Calculated properties

According to r2SCAN+rVV10, TlTmSe2 (space group R-3m) (at 300 K) has a grain-interior phonon thermal conductivity parallel to a at 100 nm grain size of 1.4 W/(m·K), a b-axis κph within one 100 nm crystallite of 1.4 W/(m·K) and a single-grain lattice thermal conductivity κl (c axis, 100 nm grain) of 0.87 W/(m·K).